Computed values

HSE06 predicts that Te on Bi's site in tetradymite-type Bi2Te2Se [R-3m] (remark: further charges may be stable) has a transition level above valence band (+1/0) of 0.71 eV and a transition level below conduction band (+1/0) of 0.00 eV.
r2SCAN predicts that Cr$_3$Rh [Pm-3n] has a rms displacement along one axis at 298 K (Cr) of 0.071 Å and a rms displacement along one axis at 298 K (Rh) of 0.067 Å.
r2SCAN predicts that CaIrF6 [C2/m] has a volume of 16.6 Å³ per atom.
r2SCAN gives Ba$_2$SrIn$_2$O$_6$ [I4/mmm] a r2SCAN gap without the coupling of 1.45 eV.
PET-OMat-S (machine-learned potential) gives FeGeAl [I4mm] a volume of 13.4 Å³ per atom.
r2SCAN predicts that BaYIn [P4/nmm] has a field gradient Vzz (In) of 9.00 ×10²¹ V/m², a field gradient's asymmetry (In) of 0.00, a quadrupole coupling size (In) of 168 MHz and a highest NQR line (In) of 28.0 MHz.
r2SCAN+U predicts that KTlNpCl$_6$ [P-31c] has a magnetisation of 0.11 T.
r2SCAN predicts that Tl$_2$Cu$_2$PuS$_4$ [C2/m] has a mean electron mass of 5.30 electron masses.
r2SCAN+rVV10 gives Ba$_2$PtAs$_2$ [C2/m] an electrons per atom (filled shells, Ba 5p) of 6.0, a band centre from the Fermi level (filled shells, Ba 5p) of -13.32 eV, an electrons per atom (filled shells, Pt 5d) of 9.2, a band centre from the Fermi level (filled shells, Pt 5d) of -3.05 eV, an electrons per atom (filled shells, As 4s) of 1.8 and a band centre from the Fermi level (filled shells, As 4s) of -10.37 eV.
r2SCAN predicts that Al$_5$InSbAs$_5$ [Cm] has a volume of 25.5 Å³ per atom.
Measurements on GeTe (R3m) find a formation enthalpy of -7.8 kcal/mol (298 K). r2SCAN, corrected for spin-orbit coupling predicts that beta-GeTe has an energy of formation of 0.01 eV per atom.
r2SCAN gives CaPdGe$_3$ [P2/m] a resistivity times mean free path along worst axis of 49.8 ×10⁻¹⁶ Ω m².
r2SCAN gives Mn2GaV2Se8 [Imm2] a magnetisation of 0.45 T and a spin polarisation at Fermi level of 99 %.
r2SCAN+rVV10 with HSE06 band edges gives chromium replacing copper in ordered CuInTe$_{1.5}$S$_{0.5}$ [C2] (Δμ at the growth limit of lowest defect ΔH$_f$) a formation energy with Fermi level at valence band top (charge +1) of 1.10 eV, a formation energy with Fermi level at valence band top (charge 0) of 1.60 eV and a formation energy with Fermi level at valence band top (charge -2) of 4.31 eV.
PBEsol predicts that CaCd [Fd-3m] has an energy of formation of -0.25 eV per atom.
r2SCAN predicts that Ca$_3$Ag$_3$P [Cmcm] has a states at the Fermi level per eV per atom of its element (Ca 3d) of 0.25, a states at the Fermi level per eV per atom of its element (Ag 4d) of 0.024 and a states at the Fermi level per eV per atom of its element (P 3p) of 0.12.